Reported measurements

## Mn3ZnC (perovskite, Pm-3m, 5 atoms per cell)
Lab-measured results
cell volume V: 60.7 Å³